| crystal | symmetry | theory | result |
|---|---|---|---|
| Ho3Cu4Ge4 | Immm, No. 71 | DFT-r2SCAN | volume of the unit cell (Z = 2) 377.7 Å³ |
| InHgO | Cmme, No. 67 | DFT-PBEsol | volume of the unit cell (12 atoms) 237.2 Å³ |
| Rh2PtSn | Pmmn, No. 59 | DFT-r2SCAN | volume of the unit cell (8 atoms) 124.4 Å³; volume per atom 15.55 Å³ |
| ordered SnSe1.25S0.75 | Cm, No. 8 | PET-OMat-S+D3(BJ) (machine-learned potential) | volume of the unit cell (24 atoms) 600.1 Å³ |
| Pb2Sn2SeSTe2 | Pm, No. 6 | DFT-PBEsol | volume of the unit cell 231.9 Å³; number of formula units Z 1; volume per atom 28.99 Å³ |
| Sr3Fe2O5Br2 | I4/mmm | r2SCAN+U+rVV10 | volume of the unit cell (24 atoms) 396.7 Å³; volume per atom 16.53 Å³ |
| Ca2Au6Zn11 | R-3m, No. 166 | DFT-r2SCAN | volume of the unit cell (hexagonal axes) 964.4 Å³; number of formula units Z 3 |
| In5AlAs4Sb2 | P3m1 | DFT (LDA) | volume of the unit cell (12 atoms) 344.2 Å³ |
| fluorite-type PtAl2 | Fm-3m | DFT-PBEsol | volume of the unit cell (Z = 4) 205.1 Å³; volume per atom 17.09 Å³ |
| Ga2C | P-1, No. 2 | DFT-r2SCAN | volume of the unit cell (48 atoms) 809.8 Å³ |
| InB3N4 | Pmm2, No. 25 | PBE+D3(BJ) | volume of the unit cell 89.36 Å³; number of atoms in the cell 8 |
| Ag12CuAu | Cmmm, No. 65 | DFT-r2SCAN | volume of the unit cell (Z = 2) 474.0 Å³ |
| Pb3TiO5 | P21, No. 4 | DFT-HSE06 | volume of the unit cell 339.5 Å³; number of atoms in the cell 18 |
| CuZnO2 | P-4m2, No. 115 | DFT-PBE | volume of the unit cell (4 atoms) 48.19 Å³ |
| SiGeC2O8 | P1, No. 1 | DFT-PBE | volume of the unit cell 151.1 Å³; number of formula units Z 1; volume per atom 12.59 Å³ |
| NiAu31Tl15GeAs4P28 | Pm, No. 6 | DFT-r2SCAN | volume of the unit cell 1722 Å³; number of formula units Z 1; volume per atom 21.53 Å³ |
| FePS3 | C2/m | DFT-r2SCAN | volume of the unit cell (Z = 4) 406.4 Å³ |
| W2IrNi | P4/mmm, No. 123 | MS-PBEl | volume of the unit cell 55.64 Å³; number of atoms in the cell 4; volume per atom 13.91 Å³ |
| Nb5Fe | Cmmm, No. 65 | DFT-r2SCAN | volume of the unit cell (12 atoms) 199.5 Å³; volume per atom 16.63 Å³ |
| ScNb3O9 | P21/m, No. 11 | DFT-HSE06 | volume of the unit cell 339.0 Å³; number of formula units Z 2; volume per atom 13.04 Å³ |
| NaLi2AlF6 | R3, No. 146 | DFT-r2SCAN | volume of the unit cell (hexagonal axes, 30 atoms) 299.1 Å³ |
| ZrNbC2 | R-3m | DFT-PBE | volume of the unit cell (hexagonal axes) 145.0 Å³; number of formula units Z 3; volume per atom 12.08 Å³ |
| W3GeSi5 | C2 | MACE-MPA-0 (machine-learned potential) | volume of the unit cell 245.8 Å³; number of atoms in the cell 18 |
| Al3PAsSb | Cm, No. 8 | DFT-r2SCAN | volume of the unit cell (Z = 2) 288.2 Å³ |